Calculated properties

* IrNiTe4 in P2/m: r2SCAN+rVV10 energy cost of exfoliation per unit area (ΔE_exf) 40.9 meV/Å², E_exf 181 meV per atom, density of states D(EF) of the free-standing layer 0.47 per eV per atom, single-layer work function Φ 4.97 eV, monolayer thickness excluding van der Waals radii 2.92 Å
* C16H17ClN4OS in P-1: r2SCAN+rVV10 mean Bader effective charge QB of C 0.25 e, mean Bader effective charge QB of H 0.10 e, mean Bader effective charge QB of O -1.21 e, mean Bader effective charge QB of N -1.09 e, mean Bader effective charge QB of S 0.19 e, mean Bader effective charge QB of Cl -0.25 e
* barium arsenate (Ba3(AsO4)2) in R-3m, 300 K: r²SCAN third-order anharmonic force in classically sampled thermal configurations as a percent of the harmonic force 17, percentage contribution of four-phonon processes to the scattering of heat-carrying phonons 26, Wigner coherence term as a percentage of total κL 19
* AlIn2N3 in Cm: mBJ average electron effective mass 0.20 m₀